Computed values

Calculations on Y2TaPt9 (space group P4/mmm) with r²SCAN yield a calculated band gap with spin-orbit coupling of 0.00 eV.
Calculations on In6Te7 (space group P21/m) with HSE yield a calculated band gap with spin-orbit coupling of 0.00 eV.
With r²SCAN, we obtain for La2Pt4AgGa3 (space group P-4m2) a calculated band gap with spin-orbit coupling of 0.00 eV.
With r²SCAN, we obtain for Ta6MoFe (space group I4/mmm) a calculated band gap with spin-orbit coupling of 0.00 eV.